Simulation summary

Calculations on SnAg2SbS4 (P2/m) with r2SCAN yield a cell volume (Z = 1) of 166.4 Å³.